Compound  Space group  Case  Method  Result
LaNiAg2  Cmcm, no. 63  -  r2SCAN meta-GGA  unscreened Drude plasma frequency ħω_p 3.60 eV; lowest bare plasma energy over all polarisations 2.44 eV; energy of the lowest-lying plasmon 10.24 eV; LSPR quality factor −ε′/ε″ (λ = 633 nm) 0.02; solar absorptivity of the opaque material 42 %; visible transmittance T_vis at a film thickness of 10 nm 28 %
NiSnO3  R-3  at 300 K  r2SCAN+U  50% thermal conductivity accumulation frequency 65 cm-1; 90% thermal conductivity accumulation frequency 183 cm-1
BaCr(PO4)2  C2/m, no. 12  600 K  r2SCAN+U  lattice thermal conductivity 1.8 W m-1 K-1; lattice thermal conductivity κl in the absence of isotopic disorder 1.8 W m-1 K-1; κL at 100 nm grain size 1.6 W m-1 K-1; lattice thermal diffusivity (D_lat) 0.65 mm²/s; volumetric specific heat at constant volume 2.73 MJ/(m³ K); heat-capacity-weighted anharmonic phonon linewidth as a percentage of frequency 5.0
Sc13Ni4Ga3  P42/nmc, no. 137  -  r2SCAN meta-GGA  formation enthalpy -0.40 eV/atom